DFT results

formula; space group; theory; result
elemental sulfur; P21/c; rev-vdW-DF2; "unit cell volume 670.7 Å³; number of atoms in the cell 28"
CuAl8; I4/mmm; LDA+SOC; "unit cell volume (Z = 2) 271.9 Å³; volume per atom 15.11 Å³"
Nb2ScO6; P42/mnm; r²SCAN; "unit cell volume 214.0 Å³; number of atoms in the cell 18; volume per atom 11.89 Å³"
CrW3O12; Pmm2; r²SCAN; unit cell volume (Z = 1) 217.0 Å³